According to HSE06 hybrid DFT, NiTaB in Cmcm has a volume of the unit cell (12 atoms) of 131.2 Å³ and a volume per atom of 10.94 Å³.
According to rVV10, ordered GeS1.5Se0.5 in Pm has a volume of the conventional unit cell of 127.6 Å³ and a number of atoms in the cell of 6.
At the DFT (PBE) level, alpha-cristobalite silica shows a unit cell volume (12 atoms) of 182.6 Å³.
At the r2SCAN+rVV10 level, Ge2Se3 in P21/c shows a conventional cell volume of 554.4 Å³ and a number of atoms in the cell of 20.
According to DFT (PBEsol), TiRbPBr2 in P-6m2 has a conventional cell volume (Z = 1) of 144.6 Å³.
At the r2SCAN+rVV10 level, C24H16Au2N8Pt in P-1 shows a cell volume of 544.7 Å³, a number of formula units Z of 1 and a volume per atom of 10.68 Å³.
According to DFT (PBEsol), ZnPd4Fe in P4/mmm (remark: not the ground state) has a cell volume of 83.14 Å³ and a number of atoms in the cell of 6.
According to r2SCAN+rVV10, RaAl2O4 in P6322 has a volume of the unit cell of 214.1 Å³, a number of formula units Z of 2 and a volume per atom of 15.29 Å³.
At the DFT (PBEsol) level, AcBC2N2 in C2/c shows a volume of the unit cell (Z = 4) of 346.6 Å³ and a volume per atom of 14.44 Å³.
According to DFT (PBEsol), Mo7Al in P4/mmm has a conventional cell volume (8 atoms) of 121.7 Å³.
At the r2SCAN meta-GGA level, Ti2CN in I41/amd shows a volume of the unit cell (Z = 4) of 157.4 Å³.
According to LAK, In2AlAs3 in I-4m2 has a unit cell volume of 332.0 Å³ and a number of formula units Z of 2.
According to r2SCAN meta-GGA, LiNbFeSi in F-43m has a cell volume V of 193.9 Å³, a number of atoms in the cell of 16 and a volume per atom of 12.12 Å³.
According to r2SCAN meta-GGA, bismuth diselenide in Ibam has a unit cell volume (24 atoms) of 676.2 Å³.
According to DFT (PBEsol), Ta4NbC5 in I4/m has a unit-cell volume of 219.1 Å³ and a number of atoms in the cell of 20.
According to DFT (PBEsol), Nb4Ta4ZrHf3 in Cm has a volume of the unit cell of 449.7 Å³ and a number of formula units Z of 2.